Calculations on CaHfF6 in C2/m with HSE06 yield a computed smallest valence-to-conduction band gap at the same k-point of 9.497 eV.
Calculations on HgZn3(CO3)4 in R32 with r2SCAN yield a me* of 0.80 m0.
With r2SCAN, we obtain for antiperovskite Nd3TlC a density of 8.00 g/cm3, a formation energy with respect to competing phases of -18 meV atom⁻¹ and a DOS at the Fermi level of 0.30 per eV per atom.
Calculations on Al5N2P3 in R3m (uniaxial [11-20] strain of -0.8%) with PBEsol yield a V/N of 16 Å^3/atom.
With LDA, we obtain for CuGe4SSe4 in R3m (remark: doubtful: it includes the strain energy of another functional's geometry) a ΔHf of -0.2 eV/atom.
Calculations on CsTiO6Cl in P312 with r2SCAN (remark: without LO-TO splitting) yield a top zone-centre optical mode of 768 cm⁻¹.
Calculations on mobile electrons in As2Se3 in P-1 with r2SCAN+SOC yield a maximum S²σ/τ at 300 K of 8.2 ×10¹⁰ W/(m K² s), a maximum S²σ/τ at 600 K of 17 ×10¹⁰ W/(m K² s) and a maximum S²σ/τ at 900 K of 21 ×10¹⁰ W/(m K² s).
With LDA, we obtain for the Ga(i)⁰ defect in Ga5Al3P3As5 in P3m1 (48-atom supercell) (remark: doubtful) a net spin magnetic moment per cell of 0.000 μB and a highest spin moment of any atom of 0.000 μB.